Computed values

## alpha-gallium oxide, (10-10) in-plane biaxial strain of +1.2%
GFN1-xTB (tight binding) results
energy relative to the unstrained cell: 1.395 meV/atom
mean in-plane stress, positive in tension: 1.557 GPa

## In2AgLa2 (C2/m, monoclinic)
DFT (r2SCAN) results
bulk modulus: 54 GPa

## ordered Ga1.5Al0.5O3 (P-1, triclinic)
DFT (r2SCAN) results
mean static permittivity: 10.2
mean polar phonon: 78 meV
mean phonon: 52 meV

## ZrCuGaAl (Pmmm)
DFT (r2SCAN) results
mean Bader charge (Zr): 1.24 e
mean Bader charge (Cu): -0.73 e
mean Bader charge (Ga): -0.80 e
mean Bader charge (Al): 0.30 e